{"formula": "TiWS4", "sg": "P1, #1", "xc": "r2SCAN+rVV10", "M_tot per f.u. [μB]": 0.00}